Simulation summary

TlCdRhCl6 (P312, trigonal) was studied in PBEsol, where its conventional cell volume equals 247.5 Å³, its number of atoms in the cell equals 9 and its volume per atom equals 27.50 Å³. Within r²SCAN+rVV10, Sn2TeCl2 (C2/m, monoclinic) is found to have a unit cell volume (Z = 4) of 600.0 Å³. Within r2SCAN, SrRh4Sn6 (I-42m, tetragonal) is found to have a unit-cell volume of 474.8 Å³ and a number of atoms in the cell of 22. PbSb2O6 (P-31m) was studied in PBEsol, where its unit cell volume (9 atoms) equals 132.2 Å³. SnWO5 (Pmn21) was studied in r2SCAN, where its volume of the unit cell equals 196.8 Å³ and its number of atoms in the cell equals 14. Na3V6N11 (P4bm, tetragonal) was studied in r²SCAN+D3(BJ), where its unit cell volume (Z = 2) equals 544.0 Å³. Be2PN3 (Cmc21) was studied in r²SCAN+rVV10, where its conventional cell volume (24 atoms) equals 186.7 Å³. SrPt3Ga2 (P6/mmm) was studied in mBEEF, where its unit cell volume (6 atoms) equals 108.0 Å³. Ga7P7H3Cl3 (C2/m, monoclinic) was studied in r²SCAN+rVV10, where its volume of the unit cell equals 1594 Å³ and its number of formula units Z equals 4. Within r2SCAN, NiSiTe (Pbca, orthorhombic) is found to have a volume of the conventional unit cell (Z = 8) of 426.7 Å³. Within GAM, LiSrAs (P4/nmm, tetragonal) is found to have a unit cell volume (Z = 2) of 149.2 Å³ and a volume per atom of 24.87 Å³. Within HISS, Sr2CuAuIn4 (Amm2, orthorhombic) is found to have a unit cell volume (Z = 2) of 403.9 Å³ and a volume per atom of 25.25 Å³. Within GFN1-xTB (tight binding), PbGeSi4N8 (I-4) is found to have a cell volume V (28 atoms) of 326.2 Å³. Within PBEsol, Ga3AlP3N (R3m, rhombohedral) is found to have a cell volume (hexagonal axes, Z = 3) of 422.8 Å³ and a volume per atom of 17.62 Å³. YbAgGe (P-62m) was studied in RPBE, where its volume of the unit cell equals 198.5 Å³, its number of formula units Z equals 3 and its volume per atom equals 22.05 Å³. Within r²SCAN+rVV10, Hg3BeTe4 (P-43m, cubic) is found to have a conventional cell volume of 249.4 Å³ and a number of formula units Z of 1. CoNiSi4 (P4/mmm, tetragonal) was studied in revPBE, where its unit cell volume equals 79.32 Å³ and its number of formula units Z equals 1. Ti2Ge (Pnma, orthorhombic) was studied in r2SCAN, where its unit cell volume (12 atoms) equals 197.5 Å³. Ni3RhSi2 (Pmc21, orthorhombic) was studied in r2SCAN, where its unit cell volume equals 137.6 Å³, its number of formula units Z equals 2 and its volume per atom equals 11.47 Å³. Within r2SCAN, CsRbTeF6 (P3) is found to have a unit cell volume (9 atoms) of 169.1 Å³. Within r2SCAN, LiMgMn2Te4 (I-4, tetragonal) is found to have a volume of the unit cell (16 atoms) of 505.9 Å³. Within rVV10, C4H5NO4Se (P-1) is found to have a cell volume (Z = 2) of 315.2 Å³ and a volume per atom of 10.51 Å³. Within rVV10, Ta3Se2 (I4/mmm, tetragonal) (remark: doubtful) is found to have a cell volume (Z = 2) of 202.7 Å³. ScHfSnN (P63mc) was studied in MACE-MPA-0 (machine-learned potential), where its cell volume equals 135.5 Å³ and its number of formula units Z equals 2.